Simulation summary

Hf-Zr-Fe compound Hf<sub>6</sub>Zr<sub>2</sub>Fe (P-62m, No. 189) | r2SCAN | orbital-resolved DOS at E<sub>F</sub> for Hf 5d (eV⁻¹ per Hf atom): 1.01 | orbital-resolved DOS at E<sub>F</sub> for Zr 4d (eV⁻¹ per Zr atom): 1.07 | orbital-resolved DOS at E<sub>F</sub> for Fe 3d (eV⁻¹ per Fe atom): 0.60
Sr-In-Bi compound SrIn<sub>2</sub>Bi<sub>2</sub> (Cmcm, No. 63) | r2SCAN+rVV10 | electric field gradient V<sub>zz</sub> at Sr: 1.97 ×10²¹ V/m² | EFG asymmetry parameter η at the Sr site: 0.35 | Sr quadrupolar coupling magnitude: 14.5 MHz | highest Sr NQR frequency: 2.39 MHz
magnesium yttrium oxide (MgY<sub>2</sub>O<sub>4</sub>) (Cmce, No. 64) | HSE06 | average volume per atom: 12.2 Å³/atom
Ca<sub>4</sub>GeS<sub>5</sub> (I4, No. 79) | r2SCAN shifted to the HSE06 gap | RI at 589 nm (polarization ⊥ c): 2.54 | n (E ∥ c, λ = 589 nm): 2.57
yttrium scandium aluminum nitride (Y<sub>2</sub>Sc<sub>3</sub>AlN<sub>6</sub>) (Pm, No. 6), neutral vacant Y site (site 1 of 2), 24-atom supercell, elemental reference states | PBEsol | E<sub>f</sub>: 8.43 eV
calcium arsenide (Ca<sub>2</sub>As<sub>3</sub>) (P2/c, No. 13) | HSE06 | computed bandgap energy: 0.65 eV
Sr-Pr-Pa-Bi compound Sr<sub>2</sub>PrPaBi<sub>4</sub> (P2/m, No. 10) | r2SCAN+rVV10 | minimum Pa–Bi interatomic distance: 3.11 Å | minimum Pr–Bi interatomic distance: 3.25 Å | minimum Sr–Bi interatomic distance: 3.34 Å
Au-Zn compound Au<sub>5</sub>Zn<sub>7</sub> (C2/m, No. 12) | r2SCAN | formation energy per atom: -0.17 eV atom⁻¹